Calculated properties

We ran r²SCAN on HoNiAl2 in Cmcm and found that its shear modulus is 64.9 GPa, its Young's modulus is 160 GPa, its Poisson ratio is 0.23, its density is 6.63 g/cm³, its hydrostatic bulk modulus is 99.1 GPa and its universal anisotropy index is 0.51.

We ran G0W0@r2SCAN on Zn4Sb2O9 in P-3c1 and found that its computed band gap by G0W0 is 3.43 eV.

When Ba2SnBiP in P21/m is calculated with r2SCAN+rVV10, the reflectance (450 nm) is 40 %, the reflectance (550 nm) is 38 %, the reflectance (633 nm) is 38 % and the reflectance (650 nm) is 37 %.

We ran r2SCAN+rVV10 on C17H12O5 in P-1 and found that its formation energy is -0.25 eV per atom.

When MgSc5Mn3Ni3 in Imm2 is calculated with HSE, the density of states within about 0.4 eV of the Fermi level is 0.303 states/eV per atom, the spin polarisation near the Fermi level is 75.34 % and the largest spin moment on one atom is 4.425 μB.

When MgVSi2O6 in C2/c (at 600 K) is calculated with r2SCAN+U, the lattice thermal conductivity (a) is 4.2 W/(m K), the lattice thermal conductivity (b) is 3.8 W/(m K) and the lattice thermal conductivity (c) is 6.4 W/(m K).

We ran r²SCAN on tetragonal perovskite BTO and found that its electron mass (in the ab plane) is 0.49 m_e and its electron mass (along c) is 13 m_e. In experiments on it, the electron mass is 6.5 m_e (n-type).

When the cubic TmIn3(111)/trigonal ZrSe2(0001) interface is calculated with r2SCAN+rVV10 (remark: this method failed a lab check: work of separation), the work of separation is 0.69 J/m².

We ran r²SCAN on Cs2Zn3S4 in Ibam and found that its volume is 25.7 Å³ per atom.

When the Si0.59375Ge0.40625/Si0.875Ge0.125 heterojunction (substrate: Si0.875Ge0.125(001)) is calculated with HSE06+SOC, the electron barrier from the first layer into the second is -0.115 eV, the hole barrier from the first layer into the second is 0.295 eV, the computed first layer's gap is 0.892 eV and the computed second layer's gap is 1.07 eV.

When Ca2Pt6GaB in R-3m is calculated with r²SCAN, the unscreened plasma energy of free electrons is 4.17 eV, the least unscreened plasma energy over polarisations is 4.08 eV, the sunlight absorbed by an opaque piece is 44 %, the daylight through a 10 nm film is 23 %, the width of hyperbolic range is 0.00 eV and the mean interband ε2 from 800 to 2500 nm is 24.

When ScZr2Zn in P4mm is calculated with r²SCAN, the states at the Fermi level is 0.90 per eV per atom.

When negative charge carriers (e⁻) in indium fluoride in Pm-3m is calculated with HSE06+SOC, the Seebeck coefficient at 600 K (doping 1e+18 per cm³) is -475 μV/K, the Seebeck coefficient at 600 K (doping 1e+19 per cm³) is -280 μV/K and the Seebeck coefficient at 600 K (doping 1e+20 per cm³) is -110 μV/K.

We ran GGA-PBEsol on LuCuNO in P4/mmm and found that its density of states within about 0.2 eV of the Fermi level is 0.528 states/eV per atom, its mean Fermi velocity is 3.579 10⁵ m/s, its shear modulus (Hill average) is 93.52 GPa, its Young's modulus (Hill average) is 238.9 GPa, its elastic constant C11 is 288.1 GPa and its elastic constant C12 is 100.1 GPa.

When Mg(0001) on CeO2(111) (fluorite structure) is calculated with r2SCAN+rVV10 (remark: this method failed its lab check), the work of separation is 1.53 J/m², the work of adhesion (at most twice the metal's surface energy) is 1.33 J/m² and the contact angle is 0 degrees.

When ordered Sn0.4Ge0.6 in R3m is calculated with PET-OMAD-S (machine-learned potential), the shear modulus (Hill average) is 25.34 GPa, the Young's modulus (Hill average) is 65.33 GPa, the elastic constant C11 is 89.58 GPa, the elastic constant C12 is 34.06 GPa, the elastic constant C13 is 30.31 GPa and the elastic constant C33 is 95.86 GPa.

When BaScZn4 in P6/mmm is calculated with r²SCAN, the elastic constant (C11) is 123 GPa, the elastic constant (C12) is 41.6 GPa, the elastic constant (C13) is 14.0 GPa, the elastic constant (C33) is 106 GPa and the elastic constant (C44) is 8.1 GPa.

We ran HSE on Bi2Au5F21 in P-1 and found that its computed least direct gap is 3.63 eV, its computed band gap with spin-orbit coupling is 3.47 eV and its computed least direct gap with spin-orbit coupling is 3.49 eV.

We ran r2SCAN+U on MnSnWO6 in P-31c and found that its shear modulus is 55.2 GPa, its Young's modulus is 144 GPa, its Poisson ratio is 0.31, its density is 6.91 g/cm³, its hydrostatic bulk modulus is 114 GPa and its universal anisotropy index is 0.69.

We ran r²SCAN on Sc2Ti2O7 in C2/m and found that its elastic constant (C11) is 285 GPa, its elastic constant (C12) is 121 GPa, its elastic constant (C13) is 114 GPa, its elastic constant (C22) is 180 GPa, its elastic constant (C23) is 105 GPa and its elastic constant (C33) is 218 GPa.

We ran r2SCAN+rVV10 on the rhombohedral HgIn(11-20)/cubic BAs(110) interface and found that its shortest distance across is 2.25 Å and its interface dipole is -1.13 eV.

When orthorhombic nickel germanide in Pnma is calculated with r²SCAN, the rise of the highest Raman-active line for 1% of linear compression is 13.2 cm⁻¹.

We ran r2SCAN+U on gadolinium iron borate in P3121 and found that its electron density of states mass is 22 m_e, its effective density of conduction states at 300 K is 2.5e+21 per cm³, its distance to the next conduction band of its spin is 0.00 eV, its hole mass is 4.0 m_e, its hole density of states mass is 3.7 m_e and its effective density of valence states at 300 K is 1.8e+20 per cm³.

When BaRhIrSb2 in I-4m2 is calculated with r2SCAN+rVV10, the states at the Fermi level is 0.52 per eV per atom.

We ran GGA-PBEsol on AuHg2GaS4 in I-42m and found that its volume is 23.3 Å³ per atom.

When a complex of S at a substitutional site and P at a substitutional site in cubic diamond (carbon) is calculated with HSE (remark: P_C–S_C(+3) may not be converged; shallow levels aren't counted), the highest stable charge is 3 e.

We ran HSE06+SOC on holes in Ba3(PO4)2 in R-3m and found that its Seebeck coefficient at 300 K (doping 1e+18 per cm³) is 674 μV/K, its Seebeck coefficient at 300 K (doping 1e+19 per cm³) is 477 μV/K, its Seebeck coefficient at 300 K (doping 1e+20 per cm³) is 287 μV/K and its Seebeck coefficient at 300 K (doping 1e+21 per cm³) is 134 μV/K.

We ran r²SCAN on ScHfSi2 in Amm2 and found that its field gradient Vzz (Sc) is 0.41 ×10²¹ V/m², its field gradient's asymmetry (Sc) is 0.12, its quadrupole coupling size (Sc) is 2.19 MHz, its highest NQR line (Sc) is 0.468 MHz, its field gradient Vzz (Hf) is 3.25 ×10²¹ V/m² and its field gradient's asymmetry (Hf) is 0.62.

When C14H10ClNO6 in P-1 is calculated with r2SCAN+rVV10, the quadrupole coupling size (Cl) is 69.3 MHz and the highest NQR line (Cl) is 34.7 MHz.

When In2Al2NAs3 in P-4m2 is calculated with GFN1-xTB (tight binding), the lowest optical phonon at the zone centre (negative if imaginary) is -39.17 cm⁻¹.

When Hf2WAl3 in R-3m is calculated with r2SCAN+SOC, the formation energy is -0.40 eV per atom.

When SrAg2Al2 in I4/mmm is calculated with GGA-PBEsol, the bulk modulus is 65 GPa.